{"compound": "Nb4Rh4Ga2BiSb", "space_group": "#82", "method": "HSEsol", "softest optical mode frequency at q = 0 (negative if unstable) [cm^-1]": 100.2}
{"compound": "Ga2CrSbO8", "space_group": "Cmmm", "method": "r2SCAN+U", "critical temperature for antiferromagnetic order [K]": 15, "molecular-field ordering temperature [K]": 22, "θ_CW [K]": 14, "width of the magnon spectrum [meV]": 20, "maximum magnon velocity [km s⁻¹]": 2.3, "minimum magnon velocity v_min [km s⁻¹]": 1.8}
{"compound": "aluminum arsenide (AlAs)", "system": "V_As-Si_Al pair", "method": "DFT-r2SCAN", "remark": "Si_Al–v_As(-2) can rearrange into a lower defect; Si_Al–v_As can rearrange into a lower defect; at or just beyond a band edge in HSE06", "(−/2−) defect level above the top of the valence band [eV]": 1.93}
{"compound": "Ca-Mg-Zn compound CaMg2Zn9", "space_group": "#12", "system": "(100) facet, 12.7 Å thick film", "method": "DFT-r2SCAN", "surface energy γ [J/m²]": 1.01}